1. LaCr2Al20 [Fd-3m]: r2SCAN Cv(50 K) 80 J/(mol K), Cv(100 K) 260 J/(mol K), Cv(200 K) 448 J/(mol K), Cv(298 K) 511 J/(mol K), Cv(600 K) 557 J/(mol K), Cv(1000 K) 568 J/(mol K)
2. Ta-Mo-Mn compound Ta5Mo4Mn [P4/mmm]: r2SCAN E_hull 27 meV atom⁻¹, E_coh 6.71 eV/atom, N(EF) 0.52 per eV per atom, bare linear specific-heat coefficient γb 12.3 mJ/(mol K²), density 13.79 g/cm^3, formation energy with SOC -0.167 eV/atom